Computed values

crystal & space group & functional & result \\
\hline
Ga3As2Sb & P3m1 & DFT (LDA) & cell volume (Z = 1) 144.6 Å³ \\
Re1 S2 Se2 Sn1 & P3m1 & r2SCAN+D3(BJ) & cell volume 257.9 Å³; number of formula units Z 2 \\